Simulation summary

Calculations on Zr2CuPdAl2 (space group C2/m) with DFT-HSE06 (remark: doubtful: the cells may be in different spin or electronic states, so their differences needn't come from the stated change) yield an E_mix (ref. ZrCuAl and ZrPdAl, both Imma) of -15.48 meV per atom.